{"compound": "P6/mmm YSi2(10-11) on Pnma SrCO3(101)", "method": "r2SCAN+rVV10", "shortest nearest-neighbour distance across the interface [Å]": 2.30, "interface dipole Δ [eV]": 1.35}
{"compound": "ZrS₂(0001) covered by Cu₃Sn(100)", "method": "r2SCAN+rVV10", "shortest nearest-neighbour distance across the interface [Å]": 2.37, "interface dipole Δ [eV]": -0.67}
{"compound": "P4/mbm Hf3Ge2(110) on Fm-3m PbS(110)", "method": "r2SCAN+rVV10", "shortest nearest-neighbour distance across the interface [Å]": 2.28}
{"compound": "Im-3m W(110) on I41/amd ZrSiO4(110)", "method": "r2SCAN+rVV10", "shortest nearest-neighbour distance across the interface [Å]": 2.05, "interface dipole Δ [eV]": 0.409}
{"compound": "tetragonal GeO₂(101) covered by rhombohedral LaAlO₃(101̄1)", "method": "r2SCAN+rVV10", "shortest nearest-neighbour distance across the interface [Å]": 1.89}
{"compound": "MgTa₂O₆(101) covered by Ru(0001)", "method": "r2SCAN+rVV10", "shortest nearest-neighbour distance across the interface [Å]": 2.06, "interface dipole Δ [eV]": 0.83}
{"compound": "LaCuOS(001) covered by HfSiS(001)", "method": "r2SCAN+rVV10", "shortest nearest-neighbour distance across the interface [Å]": 2.24, "interface dipole Δ [eV]": 0.33}
{"compound": "Bi₂O₃(101̄) covered by tetragonal YSi₂(101)", "method": "r2SCAN+rVV10", "shortest nearest-neighbour distance across the interface [Å]": 1.66, "interface dipole Δ [eV]": 0.02}
{"compound": "BaCu₂Se₂(100) covered by Ti₂AlC(0001)", "method": "r2SCAN+rVV10", "shortest nearest-neighbour distance across the interface [Å]": 2.47}
{"compound": "ScPdSb(110) covered by PrPt₂(110)", "method": "r2SCAN+rVV10", "shortest nearest-neighbour distance across the interface [Å]": 2.52, "interface dipole Δ [eV]": -0.56}
{"compound": "CdSnAs₂(110) covered by Hf(101̄1)", "method": "r2SCAN+rVV10", "shortest nearest-neighbour distance across the interface [Å]": 2.55, "interface dipole Δ [eV]": -0.335}
{"compound": "Im-3m Nb(110) on C2/c Y2GeO5(20-1)", "method": "r2SCAN+rVV10", "shortest nearest-neighbour distance across the interface [Å]": 2.00, "interface dipole Δ [eV]": 1.40}
{"compound": "P63/mmc Zr(0001) on Pnma LaCrO3(110)", "method": "r2SCAN+rVV10", "shortest nearest-neighbour distance across the interface [Å]": 2.08, "interface dipole Δ [eV]": 1.42}
{"compound": "PbS(110) covered by Ba₃SiO₅(112)", "method": "r2SCAN+rVV10", "shortest nearest-neighbour distance across the interface [Å]": 2.15, "interface dipole Δ [eV]": -2.89}
{"compound": "TaP(001) covered by Cu₃Al(001)", "method": "r2SCAN+rVV10", "shortest nearest-neighbour distance across the interface [Å]": 2.49, "work function of Cu₃Al minus that of TaP [eV]": 0.403}
{"compound": "GaS(0001) covered by NiSb₂(010)", "method": "r2SCAN+rVV10", "shortest nearest-neighbour distance across the interface [Å]": 3.38, "interface dipole Δ [eV]": 0.19}
{"compound": "MgGeO₃(110) covered by BaPd(010)", "method": "r2SCAN+rVV10", "shortest nearest-neighbour distance across the interface [Å]": 2.54, "interface dipole Δ [eV]": -1.56}
{"compound": "TlInSe₂(100) covered by Ta₄AlC₃(0001)", "method": "r2SCAN+rVV10", "shortest nearest-neighbour distance across the interface [Å]": 2.56, "interface dipole Δ [eV]": -0.10}
{"compound": "ZnSiN₂(010) covered by TiAl₃(112)", "method": "r2SCAN+rVV10", "shortest nearest-neighbour distance across the interface [Å]": 1.96, "interface dipole Δ [eV]": -0.0700}
{"compound": "I41md TaAs(001) on Fm-3m YSe(100)", "method": "r2SCAN+rVV10", "shortest nearest-neighbour distance across the interface [Å]": 2.64}
{"compound": "Im-3m Cs(111) on P312 SrGeTeO6(11-22)", "method": "r2SCAN+rVV10", "shortest nearest-neighbour distance across the interface [Å]": 2.64, "interface dipole Δ [eV]": -1.76}
{"compound": "InP(100) covered by MnO₂(110), coincidence cell 2", "method": "r2SCAN+rVV10", "shortest nearest-neighbour distance across the interface [Å]": 2.14, "interface dipole Δ [eV]": 1.37}
{"compound": "B₆O(011̄2) covered by Ni₂Si(001)", "method": "r2SCAN+rVV10", "shortest nearest-neighbour distance across the interface [Å]": 1.89, "interface dipole Δ [eV]": 0.130}
{"compound": "P63/mmc WSe2(0001) on Fd-3m Ge(100)", "method": "r2SCAN+rVV10", "shortest nearest-neighbour distance across the interface [Å]": 2.91, "interface dipole Δ [eV]": -0.200}
{"compound": "hexagonal Si₃N₄(101̄0) covered by ScGe₂(010)", "method": "r2SCAN+rVV10", "shortest nearest-neighbour distance across the interface [Å]": 2.10, "interface dipole Δ [eV]": -2.14}
{"compound": "GaSb(110) covered by PdSi(111)", "method": "r2SCAN+rVV10", "shortest nearest-neighbour distance across the interface [Å]": 2.56, "interface dipole Δ [eV]": 0.08}
{"compound": "Pm-3m FeNi3(110) on Fm-3m PbS(110)", "method": "r2SCAN+rVV10", "shortest nearest-neighbour distance across the interface [Å]": 2.18}
{"compound": "TaRuSb(100) covered by TaN(112̄0) (P6̄2m)", "method": "r2SCAN+rVV10", "shortest nearest-neighbour distance across the interface [Å]": 1.97}
{"compound": "CsPbF₃(100) covered by V₃B₄(001)", "method": "r2SCAN+rVV10", "shortest nearest-neighbour distance across the interface [Å]": 1.86, "interface dipole Δ [eV]": 0.81}
{"compound": "InSe(0001) (P6₃/mmc) covered by Au(111)", "method": "r2SCAN+rVV10", "shortest nearest-neighbour distance across the interface [Å]": 2.73, "interface dipole Δ [eV]": 0.69}
{"compound": "Fm-3m Cu(100) on P41212 SiO2(001)", "method": "r2SCAN+rVV10", "shortest nearest-neighbour distance across the interface [Å]": 2.00, "interface dipole Δ [eV]": -2.21}
{"compound": "Y₃TaO₇(110) covered by K(111)", "method": "r2SCAN+rVV10", "shortest nearest-neighbour distance across the interface [Å]": 2.67, "interface dipole Δ [eV]": -0.434}